{"compound": "TiO2 (titania)", "space_group": "#12", "method": "DFT (r2SCAN)", "conventional cell volume [Å³]": 938.2, "number of formula units Z": 24}
{"compound": "Hf3ZrCN3", "space_group": "P4/mmm", "method": "DFT (r2SCAN)", "unit-cell volume [Å³]": 95.67, "number of formula units Z": 1}
{"compound": "NiSi2P3", "space_group": "#36", "method": "DFT (r2SCAN)", "conventional cell volume (24 atoms) [Å³]": 411.4}
{"compound": "YIrFeB2 (yttrium iridium iron boride)", "space_group": "#119", "method": "hybrid DFT (HSE06)", "unit cell volume (Z = 2) [Å³]": 133.7}
{"compound": "LaRu2GeAs", "space_group": "#107", "method": "DFT (r2SCAN)", "unit cell volume [Å³]": 187.3, "number of formula units Z": 2}
{"compound": "Ta-Ti-Mo-Pt compound Ta3TiMo2Pt2", "space_group": "#107", "method": "DFT (PBEsol)", "volume of the conventional unit cell [Å³]": 257.8, "number of formula units Z": 2, "volume per atom [Å³]": 16.11}
{"compound": "Ag2BaO2 (silver barium oxide)", "space_group": "#141", "method": "DFT (PBE)", "volume of the conventional unit cell [Å³]": 385.4, "number of atoms in the cell": 20, "volume per atom [Å³]": 19.27}
{"compound": "Ta-W compound TaW2", "space_group": "#227", "method": "hybrid DFT (HSE06)", "cell volume V [Å³]": 412.8, "number of formula units Z": 8}
{"compound": "Hf-Ta-V compound HfTaV", "space_group": "#74", "method": "DFT (r2SCAN)", "unit cell volume [Å³]": 216.3, "number of atoms in the cell": 12}
{"compound": "Ga2Al2P3Sb", "space_group": "#160", "method": "DFT (LDA)", "unit cell volume (hexagonal axes, 24 atoms) [Å³]": 522.3}
{"compound": "NiCuTe4 (nickel copper telluride)", "space_group": "#10", "method": "DFT (PBEsol)", "unit cell volume [Å³]": 133.8, "number of atoms in the cell": 6}
{"compound": "Ta2Mo3", "space_group": "C2/m", "method": "MACE-MPA-0 (machine-learned potential)", "volume of the conventional unit cell [Å³]": 166.9, "number of atoms in the cell": 10}
{"compound": "Y-Mg-Ni compound Y2MgNi16", "space_group": "#160", "method": "DFT (r2SCAN)", "unit-cell volume (hexagonal axes) [Å³]": 711.9, "number of formula units Z": 3, "volume per atom [Å³]": 12.49}
{"compound": "MgPtH", "space_group": "P4/mmm", "method": "DFT (PBEsol)", "unit-cell volume [Å³]": 34.38, "number of atoms in the cell": 3}
{"compound": "Ti2Mg3Al3", "space_group": "Pmmm", "method": "MACE-MPA-0 (machine-learned potential)", "unit cell volume (Z = 1) [Å³]": 141.1}
{"compound": "C1b MnRhSb", "method": "DFT (r2SCAN)", "unit cell volume [Å³]": 227.0, "number of atoms in the cell": 12, "volume per atom [Å³]": 18.92}
{"compound": "Nb-Al compound Nb3Al5", "space_group": "#47", "method": "DFT (PBE)", "unit cell volume (8 atoms) [Å³]": 131.5, "volume per atom [Å³]": 16.43}
{"compound": "Sc3IrRhGa", "space_group": "I4/mmm", "method": "GAM", "cell volume (24 atoms) [Å³]": 425.8, "volume per atom [Å³]": 17.74}
{"compound": "HfZrTi2Ge8", "space_group": "Pmm2", "method": "DFT (PBEsol)", "unit cell volume (12 atoms) [Å³]": 200.2}
{"compound": "Cd-Ag compound Cd3Ag5", "space_group": "#6", "method": "SevenNet-0 (machine-learned potential)", "volume of the conventional unit cell (8 atoms) [Å³]": 154.3}
{"compound": "Mg4GaSb (magnesium gallium antimonide)", "space_group": "#166", "method": "DFT (PBEsol)", "unit cell volume (hexagonal axes) [Å³]": 431.5, "number of formula units Z": 3}
{"compound": "anti-La2O3-type magnesium nitride", "method": "revTPSS", "unit-cell volume [Å³]": 58.28, "number of atoms in the cell": 5}
{"compound": "Mg-Ag-Sn compound MgAg4Sn", "space_group": "#216", "method": "DFT (PBE)", "volume of the unit cell [Å³]": 483.7, "number of atoms in the cell": 24}
{"compound": "lillianite (Pb3Bi2S6)", "method": "B3LYP", "remark": "it relaxed far from the starting structure", "unit-cell volume (44 atoms) [Å³]": 1236}
{"compound": "KLi3Pa4S12", "space_group": "Im-3", "method": "DFT (r2SCAN)", "volume of the conventional unit cell (40 atoms) [Å³]": 974.4}
{"compound": "Pd2ZrGa", "space_group": "Fm-3m", "method": "r²SCAN-L", "unit cell volume (Z = 4) [Å³]": 267.7}
{"compound": "L12 TaIr3", "method": "DFT (r2SCAN)", "cell volume V (4 atoms) [Å³]": 59.55}
{"compound": "W3GeSi5", "space_group": "#42", "method": "PET-MAD-S 1.6 (machine-learned potential)", "cell volume [Å³]": 490.2, "number of atoms in the cell": 36}
{"compound": "Mn2AlSn3Si3 (manganese aluminum tin silicide)", "space_group": "#107", "method": "DFT (r2SCAN)", "conventional cell volume (18 atoms) [Å³]": 318.2}
{"compound": "LiAlO2", "space_group": "R-3m", "method": "DFT (PBEsol)", "unit cell volume (hexagonal axes) [Å³]": 117.4, "number of atoms in the cell": 12, "volume per atom [Å³]": 9.779}
{"compound": "Mg-Ir-Zn compound Mg2IrZn2", "space_group": "#15", "method": "PET-OMAD-S (machine-learned potential)", "unit cell volume (Z = 4) [Å³]": 306.6, "volume per atom [Å³]": 15.33}
{"compound": "CaMgRh2N2", "space_group": "P4/mmm", "method": "DFT (PBEsol)", "volume of the unit cell (6 atoms) [Å³]": 84.52, "volume per atom [Å³]": 14.09}